{"formula": "Ba3LuIr2O9", "sg": "P6_3/mmc", "xc": "DFT (r2SCAN)", "energy above hull [meV/atom]": 0.0, "cohesive energy [eV/atom]": 5.72, "states at Fermi level [per eV per atom]": 0.28, "unenhanced Sommerfeld coefficient [mJ/(mol K²)]": 9.9, "density [g/cm³]": 8.65, "formation energy with spin-orbit coupling [eV/atom]": -2.388}
{"formula": "BaAgF6", "sg": "R-3m", "xc": "DFT (r2SCAN)", "energy above hull [meV/atom]": 88, "cohesive energy [eV/atom]": 3.44, "states at Fermi level [per eV per atom]": 0.37, "unenhanced Sommerfeld coefficient [mJ/(mol K²)]": 6.88, "density [g/cm³]": 4.88}
{"formula": "Ba2SnBi3", "sg": "Pnma", "xc": "r²SCAN+rVV10", "energy above hull [meV/atom]": 43, "cohesive energy [eV/atom]": 3.34, "states at Fermi level [per eV per atom]": 0.32, "unenhanced Sommerfeld coefficient [mJ/(mol K²)]": 4.62, "density [g/cm³]": 7.64, "formation energy with spin-orbit coupling [eV/atom]": -0.750}
{"formula": "La2Pm3PuN6", "sg": "C2/m", "xc": "DFT (r2SCAN)", "remark": "4f levels left out", "energy above hull [meV/atom]": 14, "states at Fermi level [per eV per atom]": 0.31, "unenhanced Sommerfeld coefficient [mJ/(mol K²)]": 8.9, "density [g/cm³]": 8.49, "net moment without 4f moments [μB per formula unit]": 0.00}